First-principles data

HoDy₂K₃Se₆ (#12) | r2SCAN+rVV10 | m_e* along a: 0.45 mₑ | m_e*[010]: 0.45 mₑ | m_e* (⊥ ab): 0.71 mₑ
TmSeO₃F (#14), at 300 K | DFT (r2SCAN) | lattice thermal conductivity (κ_l) along [100]: 3.5 W/mK | LTC along the b-axis: 2.5 W/mK | lattice thermal conductivity along the c axis: 2.6 W/mK
triclinic CaGe₂O₅, conduction electrons | HSE06 + spin-orbit coupling | maximum PF/τ at room temperature: 2.5 ×10¹⁰ W/(m K² s) | maximum PF/τ at 600 K: 6.8 ×10¹⁰ W/(m K² s) | maximum PF/τ at 900 K: 12 ×10¹⁰ W/(m K² s)
a-Hf₀.₄Ba₀.₃₄La₀.₂₆O₁.₅₃ | r2SCAN+rVV10 (remark: a learned potential made the glass; this method failed its lab check; its conductivities tend to be low) | harmonic Allen-Feldman heat conductivity at room temperature: 0.605 W/mK | 300 K thermal diffusivity: 0.298 mm²/s
PbKSCl (#160) | r2SCAN+rVV10 | electron effective mass m*: 0.49 mₑ
SrAg2Br4 (C2/m) | r2SCAN+rVV10 | V/N: 31 Å^3/atom
Cr₂Sc₂O₇ (#12) | DFT (r2SCAN) | Curie–Weiss temperature: -219 K
AuZrSc₂N (#123) | DFT (r2SCAN) | avg. Im ε_inter for λ from 800 to 2500 nm: 19
C13H15ClINO2 (P-1) | r2SCAN+rVV10 | I NQCC (absolute value): 1800 MHz | highest-frequency I NQR line: 539 MHz | V_zz(Cl): -3.15 ×10²¹ V/m² | EFG asymmetry parameter η at the Cl site: 0.64 | Cl NQCC (absolute value): 6.23 MHz | highest-frequency Cl NQR line: 3.32 MHz
Ni₃CoY₂As₄ (#115) | DFT (r2SCAN) | mean Bader atomic volume of yttrium: 15.0 Å3 | mean Bader atomic volume of cobalt: 13.4 Å3 | mean Bader atomic volume of nickel: 13.2 Å3 | mean Bader atomic volume of arsenic: 19.0 Å3
RhMnS₄ (#14) | DFT (r2SCAN) | heat of formation: -0.6 eV/atom
GaAuSe₂ (#5) | r2SCAN+rVV10 | number of 5d electrons per gold atom in filled states: 9.6 | Au 5d-band center vs. VBM (occupied states): -3.42 eV | number of 4s electrons per gallium atom in filled states: 1.1 | Ga 4s-band center vs. VBM (occupied states): -7.20 eV | number of 4p electrons per gallium atom in filled states: 1.7 | number of 4p electrons per selenium atom in filled states: 4.4
Ag₄RuY₅ (#123), (110) surface, 9.9 Å film | DFT (r2SCAN) | surface energy γ: 1.1 J/m^2
CuIr (#166) | DFT (PBEsol) | lowest zone-centre optic mode frequency (negative when imaginary): 133.7 cm^-1
PdSe₈Cl₂ (#61) | r2SCAN+rVV10 | m_h* along c: 1.8 mₑ | hole effective mass along a: 2.2 mₑ | b-axis hole effective mass: 2.6 mₑ
Zn₃Mg₆Sr₂ (#189) | DFT (r2SCAN) | heat of formation: -0.1 eV/atom